Sr2MgCu6Zn (C2/m) by r2SCAN meta-GGA -> width of hyperbolic range 0.00 eV, mean interband ε2 from 800 to 2500 nm 40
Ag4ZnIn7 (P-3m1) by r2SCAN meta-GGA -> width of hyperbolic range 0.00 eV, mean interband ε2 from 800 to 2500 nm 56
TaVMo (P4/nmm) by r2SCAN meta-GGA -> width of hyperbolic range 0.00 eV, mean interband ε2 from 800 to 2500 nm 41
SrPd4Zn8 (I4/mmm) by r2SCAN meta-GGA -> width of hyperbolic range 0.00 eV, mean interband ε2 from 800 to 2500 nm 32
Sn4Sb2P (R-3m) by r2SCAN+rVV10 -> width of hyperbolic range 0.00 eV, mean interband ε2 from 800 to 2500 nm 70
AgZn (Cmcm) by r2SCAN meta-GGA -> width of hyperbolic range 0.00 eV, mean interband ε2 from 800 to 2500 nm 13
Er2CoGa8 (P4/mmm) by r2SCAN meta-GGA -> width of hyperbolic range 0.00 eV, mean interband ε2 from 800 to 2500 nm 38
NiPtCuSn (Pmmm) by r2SCAN meta-GGA -> width of hyperbolic range 0.00 eV, mean interband ε2 from 800 to 2500 nm 21